- As2 Ba1 Ta2 (I4/mmm, #139): r2SCAN maximum ρλ over the transport axes 36.6 ×10⁻¹⁶ Ω m²
- Zr5TiCo6 (C2/m): r2SCAN maximum ρλ over the transport axes 52.4 ×10⁻¹⁶ Ω m²
- Hf1 Sb1 Te1 (Immm, #71): r²SCAN+rVV10 maximum ρλ over the transport axes 200 ×10⁻¹⁶ Ω m²
- La5 Sn3 Sr1 (P6₃/mcm, #193): r2SCAN maximum ρλ over the transport axes 63.9 ×10⁻¹⁶ Ω m², spin polarization P of the electric current -19 %
- Co1 La2 Sn4 (Amm2, #38): r2SCAN maximum ρλ over the transport axes 81.3 ×10⁻¹⁶ Ω m²
- Sc2Rh4Ir2B (I4/mmm): r2SCAN maximum ρλ over the transport axes 10.5 ×10⁻¹⁶ Ω m²
- Mg1 Ru1 Sc1 (Cmcm, #63): r2SCAN maximum ρλ over the transport axes 18.4 ×10⁻¹⁶ Ω m²
- B4 Hf1 Mn1 (P6/mmm, #191): r2SCAN maximum ρλ over the transport axes 51.5 ×10⁻¹⁶ Ω m²
- B2 C1 Cu2 Y1 (I4/mmm, #139): r2SCAN maximum ρλ over the transport axes 18.8 ×10⁻¹⁶ Ω m²
- Cu1 Hf1 La2 S5 (Cmc2₁, #36): r2SCAN maximum ρλ over the transport axes 655 ×10⁻¹⁶ Ω m²
- Cu1 Pt1 Ta1 (P6̄m2, #187): r2SCAN maximum ρλ over the transport axes 10.5 ×10⁻¹⁶ Ω m²
- Co2 Cu1 Ni1 (R3̄m, #166): r2SCAN maximum ρλ over the transport axes 10.3 ×10⁻¹⁶ Ω m², spin polarization P of the electric current 51 %